DFT results

r2SCAN+rVV10 predicts that monoclinic As2Se3 (space group P2_1/c, #14) (at 600 K) has a median free path (heat carriers) of 8.4 nm, a median speed (heat carriers) of 1.5 km/s and a median lifetime (heat carriers) of 5.2 ps.
r2SCAN gives Sn replacing Ge (SnGe) in CaRh6Ge3Sb (space group P-6m2, #187) (1 in 9) a substitution energy of 0.49 eV.
r2SCAN gives Ta3Cr8In (space group P3m1) a unscreened plasma energy of free electrons of 2.73 eV, a least unscreened plasma energy over polarisations of 2.35 eV, a lowest plasmon of 20.37 eV, a sunlight absorbed by an opaque piece of 38 %, a daylight through a 10 nm film of 12 % and a width of hyperbolic range of 0.00 eV.
r2SCAN+rVV10 gives hexagonal Na3As(0001)/hexagonal Na3P(0001) a work of separation of 0.820 J/m², a shortest distance across of 2.89 Å and an interface dipole of 0.0268 eV.